First-principles data

V3Rh (space group Immm) by DFT (r2SCAN) => V_zz(Rh) 9.32 ×10²¹ V/m², rhodium electric field gradient (EFG) asymmetry parameter 0.24
KTaI3Cl3 (space group R3m) by r2SCAN+rVV10 => V_zz(K) 0.27 ×10²¹ V/m², potassium electric field gradient (EFG) asymmetry parameter 0.00, abs(C_Q) for K 0.397 MHz, frequency of the uppermost K NQR line 0.198 MHz, V_zz(Ta) 0.008 ×10²¹ V/m², tantalum electric field gradient (EFG) asymmetry parameter 0.00
NaTlCaF6 (space group P42nm) by DFT (r2SCAN) => V_zz(Na) 0.63 ×10²¹ V/m², sodium electric field gradient (EFG) asymmetry parameter 0.42, abs(C_Q) for Na 1.59 MHz, frequency of the uppermost Na NQR line 0.820 MHz, V_zz(Tl) 11.1 ×10²¹ V/m², thallium electric field gradient (EFG) asymmetry parameter 0.66
ZrPd6Zn (space group P4/mmm) by DFT (r2SCAN) => V_zz(Zr) -3.34 ×10²¹ V/m², zirconium electric field gradient (EFG) asymmetry parameter 0.00, abs(C_Q) for Zr 14.2 MHz, frequency of the uppermost Zr NQR line 4.26 MHz, V_zz(Zn) 0.81 ×10²¹ V/m², zinc electric field gradient (EFG) asymmetry parameter 0.00
TiAg2 (space group P4/nmm) by DFT (r2SCAN) => V_zz(Ti) -0.32 ×10²¹ V/m², titanium electric field gradient (EFG) asymmetry parameter 0.00, abs(C_Q) for Ti 1.90 MHz, frequency of the uppermost Ti NQR line 0.407 MHz
ScMgAu2Si2 (space group P-6m2) by DFT (r2SCAN) => V_zz(Sc) 0.94 ×10²¹ V/m², scandium electric field gradient (EFG) asymmetry parameter 0.00, abs(C_Q) for Sc 5.02 MHz, frequency of the uppermost Sc NQR line 1.08 MHz, V_zz(Mg) 0.62 ×10²¹ V/m², magnesium electric field gradient (EFG) asymmetry parameter 0.00
Mg2Au2Sb (space group P4/mbm) by DFT (r2SCAN) => V_zz(Mg) 1.65 ×10²¹ V/m², magnesium electric field gradient (EFG) asymmetry parameter 0.49, abs(C_Q) for Mg 7.94 MHz, frequency of the uppermost Mg NQR line 2.29 MHz
HfZrTiNi2Pd2As4 (space group Pm) by DFT (r2SCAN) => V_zz(Hf) -6.73 ×10²¹ V/m², hafnium electric field gradient (EFG) asymmetry parameter 0.45, abs(C_Q) for Hf 549 MHz, frequency of the uppermost Hf NQR line 115 MHz, V_zz(Zr) -4.19 ×10²¹ V/m², zirconium electric field gradient (EFG) asymmetry parameter 0.23
CaMgAu (space group I4/mmm) by DFT (r2SCAN) => V_zz(Ca) 0.27 ×10²¹ V/m², calcium electric field gradient (EFG) asymmetry parameter 0.00, abs(C_Q) for Ca 0.268 MHz, frequency of the uppermost Ca NQR line 0.057 MHz, V_zz(Mg) 1.09 ×10²¹ V/m², magnesium electric field gradient (EFG) asymmetry parameter 0.51
CsGeVI6 (space group C2) by r2SCAN+U+rVV10 => V_zz(Cs) -5.29 ×10²¹ V/m², cesium electric field gradient (EFG) asymmetry parameter 0.01, abs(C_Q) for Cs 0.439 MHz, frequency of the uppermost Cs NQR line 0.094 MHz, V_zz(Ge) -0.146 ×10²¹ V/m², germanium electric field gradient (EFG) asymmetry parameter 0.64
ZrPt5Si (space group P4/mmm) by DFT (r2SCAN) => V_zz(Zr) -0.14 ×10²¹ V/m², zirconium electric field gradient (EFG) asymmetry parameter 0.00, abs(C_Q) for Zr 0.575 MHz, frequency of the uppermost Zr NQR line 0.172 MHz, V_zz(Si) 0.89 ×10²¹ V/m², silicon electric field gradient (EFG) asymmetry parameter 0.00
Cs2RuO4 (space group Pnma) by DFT (r2SCAN) => V_zz(Ru) 0.88 ×10²¹ V/m², ruthenium electric field gradient (EFG) asymmetry parameter 0.12, abs(C_Q) for Ru 9.74 MHz, frequency of the uppermost Ru NQR line 2.91 MHz
RhAu4 (space group I4/m) by DFT (r2SCAN) => V_zz(Rh) 2.07 ×10²¹ V/m², rhodium electric field gradient (EFG) asymmetry parameter 0.00
BaTcF6 (space group R-3) by DFT (r2SCAN) => V_zz(Ba) 4.62 ×10²¹ V/m², barium electric field gradient (EFG) asymmetry parameter 0.00, abs(C_Q) for Ba 26.4 MHz, frequency of the uppermost Ba NQR line 13.2 MHz, V_zz(Tc) -2.69 ×10²¹ V/m², technetium electric field gradient (EFG) asymmetry parameter 0.00
Mg2ZnIn (space group P4/mmm) by DFT (r2SCAN) => V_zz(Mg) 0.39 ×10²¹ V/m², magnesium electric field gradient (EFG) asymmetry parameter 0.00, abs(C_Q) for Mg 1.88 MHz, frequency of the uppermost Mg NQR line 0.564 MHz, V_zz(Zn) 0.12 ×10²¹ V/m², zinc electric field gradient (EFG) asymmetry parameter 0.00
TlAuBr2Cl2 (space group C2/c) by r2SCAN+rVV10 => V_zz(Tl) 1.61 ×10²¹ V/m², V_zz(Br) 57.4 ×10²¹ V/m², bromine electric field gradient (EFG) asymmetry parameter 0.06, abs(C_Q) for Br 429 MHz, frequency of the uppermost Br NQR line 214 MHz
CaPd2Al10 (space group Cmcm) by DFT (r2SCAN) => V_zz(Ca) -0.61 ×10²¹ V/m², calcium electric field gradient (EFG) asymmetry parameter 0.84, abs(C_Q) for Ca 0.599 MHz, frequency of the uppermost Ca NQR line 0.119 MHz, V_zz(Pd) 1.41 ×10²¹ V/m², palladium electric field gradient (EFG) asymmetry parameter 0.88
Sb2TeS2 (space group R-3m) by r2SCAN+rVV10 => V_zz(S) -5.56 ×10²¹ V/m², sulfur electric field gradient (EFG) asymmetry parameter 0.00, abs(C_Q) for S 9.32 MHz, frequency of the uppermost S NQR line 4.66 MHz
ZrRhIn (space group P-62m) by DFT (r2SCAN) => V_zz(Zr) -2.44 ×10²¹ V/m², zirconium electric field gradient (EFG) asymmetry parameter 0.86, abs(C_Q) for Zr 10.4 MHz, frequency of the uppermost Zr NQR line 2.81 MHz, V_zz(In) 8.28 ×10²¹ V/m², indium electric field gradient (EFG) asymmetry parameter 0.19
Ta4FeRh (space group P4/mcc) by DFT (r2SCAN) => V_zz(Ta) 11.4 ×10²¹ V/m², tantalum electric field gradient (EFG) asymmetry parameter 0.39, abs(C_Q) for Ta 876 MHz, frequency of the uppermost Ta NQR line 185 MHz, V_zz(Fe) 0.56 ×10²¹ V/m², iron electric field gradient (EFG) asymmetry parameter 0.00
HfRh5Ge (space group P4/mmm) by DFT (r2SCAN) => V_zz(Ge) 3.15 ×10²¹ V/m², germanium electric field gradient (EFG) asymmetry parameter 0.00, abs(C_Q) for Ge 14.9 MHz, frequency of the uppermost Ge NQR line 2.48 MHz
TlPbO(AsO4) (space group C2/c) by DFT (r2SCAN) => V_zz(Tl) -51.3 ×10²¹ V/m², thallium electric field gradient (EFG) asymmetry parameter 0.25, V_zz(Pb) -25.7 ×10²¹ V/m², lead electric field gradient (EFG) asymmetry parameter 0.62, V_zz(As) 2.93 ×10²¹ V/m², arsenic electric field gradient (EFG) asymmetry parameter 0.85
Na2TmWO4(PO4) (space group Ibca) by DFT (r2SCAN) => V_zz(Na) -1.63 ×10²¹ V/m², sodium electric field gradient (EFG) asymmetry parameter 0.44, abs(C_Q) for Na 4.09 MHz, frequency of the uppermost Na NQR line 2.11 MHz, V_zz(W) -10.1 ×10²¹ V/m², tungsten electric field gradient (EFG) asymmetry parameter 0.97
Y2CuAu3Ge4 (space group P-4m2) by DFT (r2SCAN) => V_zz(Y) 3.25 ×10²¹ V/m², yttrium electric field gradient (EFG) asymmetry parameter 0.24, V_zz(Cu) -1.00 ×10²¹ V/m², copper electric field gradient (EFG) asymmetry parameter 0.00, abs(C_Q) for Cu 5.30 MHz, frequency of the uppermost Cu NQR line 2.65 MHz
Ba4TiP4 (space group P42/nmc) by r2SCAN+rVV10 => V_zz(Ba) 4.68 ×10²¹ V/m², barium electric field gradient (EFG) asymmetry parameter 0.64, abs(C_Q) for Ba 26.7 MHz, frequency of the uppermost Ba NQR line 14.2 MHz, V_zz(Ti) 0.98 ×10²¹ V/m², titanium electric field gradient (EFG) asymmetry parameter 0.00
Sc6FeCo5 (space group Immm) by DFT (r2SCAN) => V_zz(Fe) -8.69 ×10²¹ V/m², iron electric field gradient (EFG) asymmetry parameter 0.25
C10H16CdN2O4S4 (space group P-1) by r2SCAN+rVV10 => V_zz(N) -2.90 ×10²¹ V/m², nitrogen electric field gradient (EFG) asymmetry parameter 0.34, abs(C_Q) for N 1.43 MHz, frequency of the uppermost N NQR line 1.19 MHz, V_zz(Cd) -10.3 ×10²¹ V/m², cadmium electric field gradient (EFG) asymmetry parameter 0.52
Y2TiPd9 (space group P4/mmm) by DFT (r2SCAN) => V_zz(Y) 0.43 ×10²¹ V/m², yttrium electric field gradient (EFG) asymmetry parameter 0.00, V_zz(Ti) -0.67 ×10²¹ V/m², titanium electric field gradient (EFG) asymmetry parameter 0.00, abs(C_Q) for Ti 3.98 MHz, frequency of the uppermost Ti NQR line 0.852 MHz
BaRhSn3 (space group I4mm) by DFT (r2SCAN) => V_zz(Ba) 1.80 ×10²¹ V/m², barium electric field gradient (EFG) asymmetry parameter 0.00, abs(C_Q) for Ba 10.3 MHz, frequency of the uppermost Ba NQR line 5.14 MHz, V_zz(Rh) -0.75 ×10²¹ V/m², rhodium electric field gradient (EFG) asymmetry parameter 0.00
CsNaLaF5 (space group C2/c) by DFT (r2SCAN) => V_zz(Cs) 10.4 ×10²¹ V/m², cesium electric field gradient (EFG) asymmetry parameter 0.11, abs(C_Q) for Cs 0.864 MHz, frequency of the uppermost Cs NQR line 0.185 MHz, V_zz(Na) 0.48 ×10²¹ V/m², sodium electric field gradient (EFG) asymmetry parameter 1
SnP2O6 (space group Cc) by DFT (r2SCAN) => V_zz(Sn) -17.4 ×10²¹ V/m², tin electric field gradient (EFG) asymmetry parameter 0.25
In2ThBr6 (space group C2/c) by r2SCAN+rVV10 => V_zz(In) -3.00 ×10²¹ V/m², indium electric field gradient (EFG) asymmetry parameter 0.41, abs(C_Q) for In 56.1 MHz, frequency of the uppermost In NQR line 9.21 MHz, V_zz(Th) -19.3 ×10²¹ V/m², thorium electric field gradient (EFG) asymmetry parameter 0.79